First-principles data

| Crystal | Symmetry | Method | Remark | Result |
|---|---|---|---|---|
| Rb$_{2}$C$_{2}$O$_{4}$ | Pbam | DFT-r2SCAN | - | volume of the unit cell 257.1 Å³; number of formula units Z 2 |
| SnGe | Pmma | DFT (LDA) | - | volume of the unit cell 109.0 Å³; number of formula units Z 2; volume per atom 27.26 Å³ |
| CsPu(AsO$_{4}$)$_{2}$ | P$\bar{3}$ | r²SCAN+U | - | volume of the unit cell 225.4 Å³; number of formula units Z 1 |
| TeAsCl | P63mc | r²SCAN+D3(BJ) | - | volume of the unit cell (6 atoms) 160.8 Å³ |
| Ca$_{8}$Rh$_{2}$Ga | Cm | DFT-r2SCAN | - | volume of the unit cell (22 atoms) 654.9 Å³ |
| Cu3AgPO2 | P3m1 | r²SCAN+rVV10 | - | volume of the unit cell (14 atoms) 172.9 Å³ |
| K2InTiBr6 | P-1 | r²SCAN+U+rVV10 | - | volume of the unit cell (Z = 1) 332.5 Å³; volume per atom 33.25 Å³ |
| IrCo$_{5}$Al$_{2}$ | Amm2 | MACE-MPA-0 (machine-learned potential) | - | volume of the unit cell 192.9 Å³; number of atoms in the cell 16 |
| La$_{8}$Ir$_{5}$Pd | I$\bar{4}$ | DFT-r2SCAN | - | volume of the unit cell (28 atoms) 735.3 Å³ |
| WTa$_{2}$ | I4/mmm | DFT-PBEsol | - | volume of the unit cell (6 atoms) 101.6 Å³ |
| Lu$_{2}$AlGaB$_{8}$ | Amm2 | SevenNet-l3i5 (machine-learned potential) | - | volume of the unit cell 239.8 Å³; number of atoms in the cell 24; volume per atom 9.994 Å³ |
| MgPSe$_{3}$ | R$\bar{3}$ | SevenNet-0+D3(BJ) (machine-learned potential) | - | volume of the unit cell (hexagonal axes, Z = 6) 681.8 Å³ |
| MnTa$_{2}$S$_{6}$ | P$\bar{1}$ | r²SCAN+rVV10 | - | volume of the unit cell 190.4 Å³; number of atoms in the cell 9 |
| Fe$_{2}$CoGe | P4/mmm | MACE-MPA-0 (machine-learned potential) | - | volume of the unit cell (4 atoms) 47.59 Å³; volume per atom 11.90 Å³ |
| zircon DyVO$_{4}$ | - | vdW-DF-cx | - | volume of the unit cell 317.3 Å³; number of atoms in the cell 24 |
| Ta$_{4}$Nb$_{2}$AsPC$_{4}$ | Cm | PET-OMAD-S (machine-learned potential) | - | volume of the unit cell 335.1 Å³; number of atoms in the cell 24 |
| Au3Hg | Pm-3m | DFT-r2SCAN | - | volume of the unit cell (4 atoms) 73.64 Å³ |
| ScZr$_{3}$N | Cmcm | DFT-PBEsol | - | volume of the unit cell (20 atoms) 373.8 Å³ |
| Cd$_{6}$Te$_{5}$Se | P31m | bond-order (force field) | - | volume of the unit cell (12 atoms) 394.7 Å³ |
| Cs$_{2}$KAlI$_{6}$ | Fm$\bar{3}$m | DFT-r2SCAN | - | volume of the unit cell (Z = 4) 1819 Å³ |
| Ag$_{5}$Al$_{3}$ | C2/m | DFT-r2SCAN | - | volume of the unit cell 263.5 Å³; number of formula units Z 2 |
| HfVO$_{4}$ | Cmmm | DFT-PBE | - | volume of the unit cell (12 atoms) 137.3 Å³ |
| MnPtSe$_{2}$ | Pmma | PET-OMat-S (machine-learned potential) | doubtful: it relaxed to a cell whose proportions differ from the given one's by over 8% | volume of the unit cell (Z = 2) 155.5 Å³ |
| Sc$_{3}$Mn$_{7}$B$_{2}$ | R$\bar{3}$m | DFT-r2SCAN | - | volume of the unit cell (hexagonal axes) 498.6 Å³; number of formula units Z 3; volume per atom 13.85 Å³ |
| CoAuAgIn2 | P3m1 | MACE-MPA-0 (machine-learned potential) | - | volume of the unit cell (Z = 1) 98.82 Å³ |
| PtZn$_{2}$Ge | P6$_{3}$/mmc | DFT-r2SCAN | - | volume of the unit cell 127.3 Å³; number of atoms in the cell 8 |
| TiFeCoSi | F$\bar{4}$3m | DFT-r2SCAN | - | volume of the unit cell (Z = 4) 185.4 Å³; volume per atom 11.59 Å³ |
| VNiSi | Imma | SCAN | - | volume of the unit cell (12 atoms) 138.1 Å³ |
| NiCo3Ge3Si | R3 | DFT-PBEsol | - | volume of the unit cell (hexagonal axes) 280.7 Å³; number of atoms in the cell 24 |
| Sc3Pd2Cu | P4/mmm | DFT-r2SCAN | - | volume of the unit cell (6 atoms) 105.4 Å³ |
| Ti$_{2}$NbN$_{3}$ | Pmmm | PET-OMat-S (machine-learned potential) | - | volume of the unit cell 121.6 Å³; number of atoms in the cell 12 |
| ZnSnO$_{3}$ | Amm2 | DFT-HSE06 | - | volume of the unit cell (Z = 2) 167.3 Å³; volume per atom 16.73 Å³ |